Computed values

Task: estimate the rVV10 result for In4Se3 in Pnnm, #58.
Answer: conventional cell volume 825.4 Å³ and number of atoms in the cell 28